Calculated properties

thallium antimony telluride [R-3m, #166]
functional: GGA-PBE
total spin moment: 0.00 μB/formula unit

Cu3Si3B2 [R-3m, #166]
functional: r²SCAN
total spin moment per formula unit: 0.00 μB

LiMnF3 [Pna21, #33]
functional: GGA-PBE
total magnetic moment per formula unit: 0.00 μB

TiMoSn4 [I4/mcm, #140]
functional: r²SCAN
total magnetic moment per formula unit: 0.00 μB

Cs4MnNi3F12 [R-3m, #166]
functional: PBEsol+U
remark: another spin order may be lower
total spin moment: 11.0 μB per formula unit

Li19Cu6Cl17 [Cmmm, #65]
functional: optB86b-vdW
total magnetic moment per formula unit: 0.00 μB

TiAg [Pm-3m]
functional: GGA-PBE
remark: another spin order may be lower
total spin moment per formula unit: 1.00 μB

gersdorffite (nickel sulfarsenide) [P213, #198]
functional: r²SCAN
remark: the magnetic order is undecided
magnetic moment: 0.2 μB/formula unit

V6GaNi [Pm-3, #200]
functional: v2-sregTM
magnetic moment per formula unit: 2.13 μB

Sc2Re [P-3, #147]
functional: r²SCAN
remark: the magnetic order is undecided
magnetic moment: 0.61 μB per formula unit

Mg4TiIn [Amm2, #38]
functional: GGA-PBEsol
remark: another spin order may be lower
net magnetic moment: 1.30 μB/formula unit

AcAl2Ge2 [P-3m1, #164]
functional: r²SCAN
net moment per formula unit: 0.00 μB

Ca2Ir3Al [R-3m, #166]
functional: r²SCAN
magnetic moment: 0.00 μB per formula unit

IrCo [R-3m, #166]
functional: vdW-DF2
remark: not the ground state
total spin moment: 1.71 μB per formula unit

MnSc2HfSe6 [I41/amd, #141]
functional: r2SCAN+rVV10
net moment: 0.00 μB/formula unit

La2Sb3Te [P4mm]
functional: r²SCAN
magnetic moment per formula unit: 0.00 μB

manganese(II) selenide [P63/mmc, #194]
functional: WC
net magnetic moment: 0.00 μB/formula unit

ZrTi3B8 [P6/mmm]
functional: r²SCAN
net magnetisation: 0.00 μB per formula unit

AgFe5O8 [P4332, #212]
functional: r2SCAN+U
net magnetisation per formula unit: 5.00 μ_B

TlIn2AlF6 [I4/mmm, #139]
functional: r²SCAN
net magnetisation: 0.00 μB per formula unit

Zr3TiO8 [I-42m]
functional: r²SCAN
total magnetic moment per formula unit: 0.00 μB

Cu2CdSiTe2Se2 [Fmm2, #42]
functional: r2SCAN+rVV10
net magnetic moment: 0.00 μB per formula unit

Ba2YAlO5 [P21/m, #11]
functional: r²SCAN
magnetic moment per formula unit: 0.00 μB

RhNpO4 [I41md, #109]
functional: r2SCAN+U
magnetic moment per formula unit: 2.00 μB

NaAgGa2O4 [I-4]
functional: r²SCAN
net magnetic moment: 0.00 μB/formula unit

Cs2LiGe3Sb [P213]
functional: r²SCAN
net magnetic moment: 0.00 μB/formula unit

Cu3Si4O10(OH)2 [C2/c, #15]
functional: r2SCAN+U+rVV10
remark: the magnetic order is undecided
total spin moment per formula unit: 0.00 μB

MnMoF6 [R-3]
functional: r²SCAN
net magnetic moment: 0.00 μB per formula unit

Zr3MoSe6 [R-3, #148]
functional: GGA-PBEsol
remark: another spin order may be lower
net moment per formula unit: 0.99 μB

TaTi2MoP4 [Pmm2, #25]
functional: r2SCAN+D3(BJ)-ATM
remark: another spin order may be lower
total spin moment: 0.87 μB per formula unit

defect stannite zinc thiogallate
functional: r²SCAN
net moment per formula unit: 0.00 μB

NbCo2As3 [R-3m]
functional: r2SCAN+rVV10
net magnetic moment: 0.00 μB per formula unit